DFT results

With DFT-r2SCAN, we obtain for MgSnO2F2 [#47] a volume of the conventional unit cell (36 atoms) of 419.8 Å³ and a volume per atom of 11.66 Å³.

With DFT-PBEsol, we obtain for FeCo5 [#123] a volume of the conventional unit cell (Z = 1) of 63.34 Å³.

With LAK, we obtain for AuAlS2 [R3m] a volume of the conventional unit cell (hexagonal axes) of 229.2 Å³, a number of atoms in the cell of 12 and a volume per atom of 19.10 Å³.

With DFT-r2SCAN, we obtain for MnBeZn2O4 [I-42m] a volume of the conventional unit cell of 169.3 Å³ and a number of atoms in the cell of 16.